[PBEsol] Co2Pd14S7 [Fmm2]: total spin moment per formula unit = 4.26 μB
[HSE06] CoNiAg2 [P-6m2] (remark: doubtful: the cell isn't fully relaxed; another spin order may be lower): total spin moment per formula unit = 2.95 μB
[PBEsol] SmInTeSe [R3m] (remark: another spin order may be lower): magnetic moment = 5.47 μB/formula unit
[r²SCAN+rVV10] full-Heusler Ni2TiSn: total magnetic moment = 0.00 μB/formula unit
[r2SCAN] Sr2Pb2SmCu3O8 [P4/mmm] (remark: 4f moments left out): net moment = 0.00 μB per formula unit
[r²SCANh] Li4SiS4 [I-42m]: magnetic moment = 0.00 μB per formula unit
[r2SCAN] Rb3YP2 [Ibam]: magnetic moment = 0.00 μB/formula unit
[HSE06+D3] Ag(IO3)2 [P21/c]: magnetic moment per formula unit = 0.00 μB
[PBEsol] Ba4PtTi3O12 [R-3m]: magnetic moment = 0.00 μB per formula unit
[PBE+D3(BJ)] RuRhBr6 [P-31m] (remark: other calculations of this phase find no net moment): net moment per formula unit = 1.00 μB
[r2SCAN] CaMnOS [Cmc2_1] (remark: not the ground state): total spin moment per formula unit = 5.0 μB
[PBE] anti-ThCr2Si2-type Ce2BiO2 [I4/mmm] (remark: other calculations of this phase find no net moment): net moment = 1.24 μB per formula unit
[r2SCAN] Fe2Ni8Sn [C2/m]: net moment per formula unit = 10.42 μB
[r²SCAN+rVV10] PuSnOSe2 [P4/nmm]: magnetic moment = 4.52 μB/formula unit
[r2SCAN] KWO3 [Cmcm]: net magnetic moment = 0.00 μB per formula unit
[r²SCAN+rVV10] BaSr3In2O6Cl2 [Pm]: total magnetic moment = 0.00 μB per formula unit
[r2SCAN] SrAg7FeV7F48 [C2/m] (remark: the magnetic order is undecided): magnetic moment = 4.00 μB per formula unit
[r2SCAN] ZrNi3P2 [C2/m]: magnetic moment = 0.00 μB/formula unit
[r2SCAN] Cu6Zn6Ge [I4/mmm]: magnetic moment = 0.00 μB per formula unit
[HSEsol] NaMoSe2 [P-1]: total magnetic moment = 0.00 μB/formula unit
[PBE+U] La4AgVO8 [Cmmm]: net magnetic moment = 0.00 μB per formula unit
[r²SCAN+U+rVV10] Cs2Fe2OCl6 [P-1]: net magnetic moment = 0.00 μB per formula unit
[r2SCAN] LuAgS2 [I41md]: net magnetic moment = 0.00 μB/formula unit
[r²SCAN+rVV10] Na2LiBa4AgTe4F4 [P222]: total magnetic moment per formula unit = 0.00 μB